Computed values

AmCrO4 in I4_1/amd was studied in HSE06 hybrid DFT, where its calculated lowest direct bandgap equals 1.41 eV.
Within HSE06 hybrid DFT, Ga2GeSe in P-4m2 is found to have a calculated lowest direct bandgap of 0.85 eV and a calculated Eg^SOC of 0.77 eV.
Bi3ScSr3 in C2/m was studied in HSE06 hybrid DFT, where its calculated lowest direct bandgap equals 1.34 eV, its calculated Eg^SOC equals 0.85 eV and its calculated spin-orbit-corrected direct band-gap energy equals 1.12 eV.
GeSb2Se7 in P-1 was studied in r2SCAN+rVV10, where its calculated lowest direct bandgap equals 0.84 eV.
Within HSE06 hybrid DFT, C13H13F3O3S in Cc is found to have a calculated lowest direct bandgap of 4.93 eV and a calculated Eg^SOC of 4.89 eV.
Within HSE06 hybrid DFT, ordered SnSe1.5S0.5 in Pmn2_1 is found to have a calculated lowest direct bandgap of 1.33 eV, a calculated Eg^SOC of 1.20 eV and a calculated spin-orbit-corrected direct band-gap energy of 1.24 eV.
NpU2Ba3O9 in C2/m was studied in HSE06 hybrid DFT, where its calculated lowest direct bandgap equals 2.19 eV.
Within HSE06 hybrid DFT, C4H14N2O10S2V in P-1 is found to have a calculated lowest direct bandgap of 4.40 eV.
Within HSE06 hybrid DFT, magnesium sulfite (MgSO3) in P2_1/c is found to have a calculated lowest direct bandgap of 6.73 eV and a calculated Eg^SOC of 6.72 eV.
Within r2SCAN meta-GGA, RuNa3H7 in P4_2/mnm is found to have a calculated lowest direct bandgap of 2.90 eV.
Within HSE06 hybrid DFT, AsBr5Cl6 in P-1 is found to have a calculated lowest direct bandgap of 2.12 eV and a calculated Eg^SOC of 1.99 eV.
Within r2SCAN+U, potassium manganate (K2MnO4) in Pnma is found to have a calculated lowest direct bandgap of 0.27 eV.